Calculated properties

Q: What does GGA-PBEsol give for H8CdCuO4Cl4 (space group P-1, no. 2)?
A: The max. atomic spin moment ms is 0.581 Bohr magnetons.